With r2SCAN+DMFT at 600 K with a fixed double counting, we obtain for full-Heusler Co2FeGe (double counting: fixed, bands: r2scan, kelvin: 600) a relative change in ρ at one-tenth of the assumed scattering rate of 11 %, a paramagnetic-state power factor at 600 K from dynamical mean-field theory of 10.4 μW/(cm K²) and a κel (DMFT, PM phase, T = 600 K) of 10.1 W m-1 K-1.
Calculations on Tc4FeAl5 in Pmmm with r2SCAN+DMFT at 600 K with a fixed double counting yield a relative change in ρ at one-tenth of the assumed scattering rate of 63 %.